Computed values

## Zr$_{2}$OsCo (R-3m, rhombohedral)
HSE06 results
remark: not the ground state
unit-cell volume (hexagonal axes, 12 atoms): 207.3 Å³
volume per atom: 17.27 Å³

## HOF (P2$_{1}$2$_{1}$2$_{1}$, orthorhombic)
r2SCAN+D3(BJ) results
remark: doubtful: two programs disagree under rVV10
unit cell volume (12 atoms): 109.4 Å³
volume per atom: 9.117 Å³